Crystal, Space group, Theory, Result
TaIrO4, Cmmm, DFT (PBE), volume of the unit cell (Z = 2) 138.3 Å³; volume per atom 11.53 Å³
Sc6As2PSe3, C2/m, hybrid DFT (HSE06), unit cell volume 477.0 Å³; number of atoms in the cell 24
hexagonal YPO₄, "P6₂22, #180", DFT (PBEsol), volume of the conventional unit cell 368.1 Å³; number of formula units Z 3
Sr2TiHfO6, P4mm, DFT (LDA), unit cell volume 125.4 Å³; number of formula units Z 1